Simulation summary

formula & symmetry & method & result \\
\hline
MnFe$_{3}$ & Pmm2, no. 25 & DFT (r2SCAN) & volume of the unit cell 51.28 Å³; number of atoms in the cell 4 \\
ordered Sn$_{0.5}$Ge$_{0.5}$C & P6$_{3}$mc, no. 186 & DFT-PBE & volume of the unit cell 114.6 Å³; number of atoms in the cell 8 \\
RbCdF$_{3}$ (rubidium trifluorocadmate) & Pm$\bar{3}$m, no. 221 & r2SCAN+rVV10 & volume of the unit cell 84.70 Å³; number of atoms in the cell 5 \\
BaSrPdO$_{3}$ & Imm2, no. 44 & DFT-PBEsol & volume of the unit cell (Z = 2) 193.0 Å³ \\
Sc4SiGeSe2 & P2/m & DFT (r2SCAN) & volume of the unit cell 166.7 Å³; number of atoms in the cell 8 \\
Pd$_{5}$Sn & R32, no. 155 & DFT-PBEsol & volume of the unit cell (hexagonal axes, Z = 3) 275.1 Å³; volume per atom 15.29 Å³ \\
BiSn$_{2}$O$_{6}$ & P4$_{2}$/mnm, no. 136 & DFT (r2SCAN) & volume of the unit cell (18 atoms) 236.5 Å³ \\
Na$_{2}$TiTeO$_{6}$ & R3, no. 146 & DFT (r2SCAN) & volume of the unit cell (hexagonal axes) 370.8 Å³; number of atoms in the cell 30; volume per atom 12.36 Å³ \\
BeCdGe$_{2}$P$_{4}$ & I$\bar{4}$, no. 82 & MS0 & volume of the unit cell (16 atoms) 316.3 Å³ \\
C$_{7}$H$_{9}$NO$_{6}$S & P$\bar{1}$, no. 2 & rVV10 & volume of the unit cell (Z = 2) 452.6 Å³; volume per atom 9.428 Å³ \\
BeMg$_{2}$S$_{2}$Se & P3m1, no. 156 & MACE-MPA-0 (machine-learned potential) & volume of the unit cell (6 atoms) 129.8 Å³ \\
Y$_{7}$Rh$_{3}$ & P6$_{3}$mc, no. 186 & DFT (r2SCAN) & volume of the unit cell (20 atoms) 520.4 Å³ \\
NbTiSi$_{2}$ & Amm2, no. 38 & rev-vdW-DF2 & volume of the unit cell (Z = 2) 120.9 Å³; volume per atom 15.11 Å³ \\
ZnZr$_{2}$NiIn & Cmmm, no. 65 & SevenNet-l3i5 (machine-learned potential) & volume of the unit cell (Z = 4) 369.2 Å³; volume per atom 18.46 Å³ \\
BaSrSi$_{4}$ & P2/m, no. 10 & DFT (r2SCAN) & volume of the unit cell 147.3 Å³; number of formula units Z 1 \\
Fe$_{9}$PtNi$_{2}$ & P4/mmm, no. 123 & PET-OMat-S (machine-learned potential) & volume of the unit cell 144.9 Å³; number of formula units Z 1; volume per atom 12.07 Å³ \\
CO$_{2}$ (carbon dioxide) & P3$_{2}$21, no. 154 & DFT-PBEsol & volume of the unit cell (9 atoms) 64.54 Å³ \\
ordered CsBr$_{0.5}$I$_{0.5}$ & P4/mmm, no. 123 & MACE-MPA-0 (machine-learned potential) & volume of the unit cell 185.4 Å³; number of atoms in the cell 4 \\
ordered In$_{0.5}$Ga$_{0.5}$B$_{2}$N$_{3}$ & Cm, no. 8 & DFT (r2SCAN) & volume of the unit cell 234.4 Å³; number of atoms in the cell 24 \\
In$_{4}$NPAs$_{2}$ & P3m1, no. 156 & SevenNet-0 (machine-learned potential) & volume of the unit cell (Z = 1) 200.4 Å³; volume per atom 25.05 Å³ \\
AgCu$_{2}$Al$_{4}$ & R$\bar{3}$m, no. 166 & r2SCAN+SOC & volume of the unit cell (hexagonal axes, Z = 3) 347.7 Å³ \\
Cu$_{3}$GeO$_{4}$ & Pmn2$_{1}$, no. 31 & DFT (r2SCAN) & volume of the unit cell (16 atoms) 184.2 Å³ \\
Al$_{2}$SeS & R3m, no. 160 & PBE+D3(BJ) & volume of the unit cell (hexagonal axes) 274.6 Å³; number of formula units Z 3; volume per atom 22.88 Å³ \\
MoCl$_{2}$ (molybdenum dichloride) & P$\bar{1}$, no. 2 & r2SCAN+U+rVV10 & volume of the unit cell 452.5 Å³; number of atoms in the cell 18 \\
MgZn$_{2}$O$_{3}$ & P3m1, no. 156 & r2SCAN+D3(BJ) & volume of the unit cell 140.2 Å³; number of atoms in the cell 12 \\
CoPd2Au & P4/mmm & DFT (r2SCAN) & volume of the unit cell 58.88 Å³; number of formula units Z 1 \\
ordered Si$_{1.5}$Ge$_{0.5}$C & Cm, no. 8 & PET-OMat-S (machine-learned potential) & volume of the unit cell (12 atoms) 162.8 Å³; volume per atom 13.56 Å³ \\
ordered Hf$_{0.5}$Ti$_{0.5}$N & Pmmn, no. 59 & PET-OMat-S (machine-learned potential) & volume of the unit cell (8 atoms) 86.07 Å³ \\
NiRuF6 & R-3 & r2SCAN+U & volume of the unit cell (hexagonal axes) 290.2 Å³; number of atoms in the cell 24 \\
Li2Mg(CO3)2 & R3 & r2SCAN+rVV10 & volume of the unit cell (hexagonal axes) 301.3 Å³; number of formula units Z 3 \\
AgHg$_{3}$InTeS$_{4}$ & P1, no. 1 & r2SCAN+rVV10 & volume of the unit cell 265.8 Å³; number of formula units Z 1; volume per atom 26.58 Å³ \\
Ca2Cu3Al5 & Ibam & DFT (r2SCAN) & volume of the unit cell (Z = 4) 730.8 Å³ \\